Q: What does HSE06+D3 give for GeBrF3 (space group Cmc2_1) (at 3 GPa)?
A: The atomic volume is 17 Å³/atom.

Q: What does r2SCAN give for a substitutionally disordered alloy of Co2FeGa0.25Si0.75 (space group Fm-3m)?
A: The atomic volume is 11 Å³/atom.

Q: What does r2SCAN give for La4PtN2 (space group Cmcm)?
A: The atomic volume is 23 Å³/atom.

Q: What does r2SCAN+rVV10 give for MgHgSe2 (space group P1)?
A: The atomic volume is 26 Å³/atom.